{"formula": "Na2AuCoO4", "sg": "Pm", "xc": "r2SCANh", "unit cell volume (8 atoms) [Å³]": 110.1, "volume per atom [Å³]": 13.76}
{"formula": "ScMg2Ni6B2P", "sg": "R-3m", "xc": "DFT (r2SCAN)", "conventional cell volume (hexagonal axes) [Å³]": 414.7, "number of formula units Z": 3}
{"formula": "sylvanite AgAuTe4", "xc": "r2SCAN+rVV10", "unit cell volume [Å³]": 340.3, "number of atoms in the cell": 12, "volume per atom [Å³]": 28.36}
{"formula": "TaTiRh2", "sg": "P4/mmm", "xc": "DFT (LDA)", "volume of the unit cell (Z = 1) [Å³]": 59.37}
{"formula": "Eu5Sn2As6", "sg": "Pbam", "xc": "r2SCAN+rVV10", "unit cell volume [Å³]": 698.1, "number of atoms in the cell": 26}
{"formula": "Nd2Ni8B2H", "sg": "Cmm2", "xc": "DFT (r2SCAN)", "unit cell volume (Z = 2) [Å³]": 308.1}
{"formula": "InSbTe3", "sg": "Cmc2_1", "xc": "r2SCAN+rVV10", "cell volume [Å³]": 704.6, "number of formula units Z": 4}
{"formula": "SnPt3Te8", "sg": "P-3m1", "xc": "DFT-PBEsol", "volume of the conventional unit cell (12 atoms) [Å³]": 306.4}